YGa3 (space group #221); DFT (LDA); unit-cell volume (4 atoms): 72.16 Å³
Mo; DFT-PBEsol; unit-cell volume (2 atoms): 30.72 Å³
Bi2GeTeSe3 (space group R3m); r²SCAN+rVV10; unit-cell volume (hexagonal axes): 594.1 Å³; number of formula units Z: 3; volume per atom: 28.29 Å³
TaNbC (space group #156); AM05; unit-cell volume (Z = 1): 41.12 Å³; volume per atom: 13.71 Å³